| Crystal | lab value | Functional | Phonon-limited electron mean free path at room temperature [nm] | Phonon contribution to the electrical resistivity at room temperature [μΩ·cm] |
|---|---|---|---|---|
| AlMnCu<sub>2</sub> Heusler alloy | resistivity 7 μΩ cm (Heusler) | phonons alone in PBEsol, with the spins held in order, at 300 K | 15.9 | 6.43 |